CuO5RhSr2 [Cmc21, No. 36] | DFT (r2SCAN) | mean on site force constant (Sr): 122 N/m | mean on site force constant (Cu): 221 N/m | mean on site force constant (Rh): 419 N/m | mean on site force constant (O): 163 N/m
C4H6BCrF5N2 [C2/c, No. 15] | r2SCAN+rVV10 and HSE06 | electronic permittivity: 2.20 | ionic permittivity: 2.10 | refractive index: 1.48 | birefringence: 0.171 | reflectance below the gap: 0.038 | electronic polarisability: 13.9 Å³ per formula unit
Pd8Pt2Al [C2/m] | DFT (r2SCAN) | permittivity at 633 nm (ε1): -17 | permittivity at 633 nm (ε2): 19
MnTi(SO4)3 [R3c] | r2SCAN+U and HSE06 | static dielectric constant: 12.4
Al4Au3La2Zn [P-4m2, No. 115] | DFT (r2SCAN) | resistivity times mean free path along worst axis: 24.5 ×10⁻¹⁶ Ω m²
Ga3HfZn3 [R-3m, No. 166], -0.5% isotropic strain within the (0001) plane | DFT (PBEsol) | volume: 17.3 Å³/atom
AlBiMg14 [P-6m2, No. 187] | DFT (LDA) | volume: 21.6 Å³/atom
PbBi2Te4 on Bi2Te3 | r2SCAN+rVV10 with HSE06 band edges (remark: this method failed a lab check: barrier for holes) | hole barrier from the lower sheet into the upper: -0.039 eV
Ta24Zr5.3O70.7 glass | r2SCAN+rVV10 (remark: a learned potential made the glass; this method failed its lab check; its conductivities tend to be low) | Allen-Feldman thermal conductivity (600 K): 0.850 W/(m K)
CuGaNiZn [P4mm, No. 99] | DFT (r2SCAN) | colour CIELAB (L*): 73 | colour CIELAB (a*): 7 | colour CIELAB (b*): 1 | colour CIELAB (C*): 7
thulium oxyiodide [P4/nmm, No. 129], H interstitial | hybrid DFT (HSE06) (remark: 4f levels left out) | transition level above valence band (+1/-1): 2.20 eV | transition level below conduction band (+1/-1): 2.07 eV
Tl6SiCS7 [P1], no spin | r2SCAN+rVV10 | volume: 26.1 Å³/atom
Ag2F8IrLi [P2/m, No. 10] | hybrid DFT (HSE06) | computed least direct gap: 0.67 eV
Ruddlesden–Popper NaO4SmTi [P4/nmm, No. 129] | DFT (r2SCAN) | formation energy: -3.24 eV/atom
EuGe2O7Th [C2, No. 5] | DFT (r2SCAN) | computed band gap: 0.00 eV
BiY5Zn2 [I4/mcm, No. 140] | DFT (r2SCAN) (remark: the magnetic order is undecided) | largest atomic moment: 0.05 μB | magnetisation: 0.02 T | size of the spin polarisation at Fermi level: 36 % | lead of parallel spins over the best other order: 0.0 meV per magnetic atom
LaRhIr2 [R-3m] | DFT (r2SCAN) (remark: metallic, and in good metals electrons carry most of the heat) | bulk over shear modulus: 3.15 | longitudinal sound speed: 4.36 km/s | transverse sound speed: 2.06 km/s | mean sound speed: 2.32 km/s | Debye temperature: 262 K | minimum lattice thermal conductivity: 0.68 W/(m K)
Bi3MnS6 [P21/m, No. 11] | DFT (r2SCAN) | mean Bader charge (Bi): 1.33 e | mean Bader charge (Mn): 1.34 e | mean Bader charge (S): -0.89 e
S4Se2V2W [P-6m2, No. 187] | rev-vdW-DF2 | net magnetic moment: 0.16 μB/atom
Zn2PAs3 [Cmc21] | PET-OMAD-S (machine-learned potential) | lowest optical phonon at the zone centre (negative if imaginary): 44.50 cm⁻¹
CuSc3Te2Zr3 [P-62m, No. 189] | DFT (r2SCAN) | resistivity times mean free path along worst axis: 34.7 ×10⁻¹⁶ Ω m²
molybdenum oxytrifluoride [Cm, No. 8] | hybrid DFT (HSE06) | computed least direct gap: 1.70 eV
Cu2LaPt [R3m, No. 160] | DFT (r2SCAN) | computed band gap: 0.00 eV
Bi12MnO20 [C2, No. 5] | r2SCAN+U | mean on site force constant (Bi): 220 N/m | mean on site force constant (Mn): 451 N/m | mean on site force constant (O): 149 N/m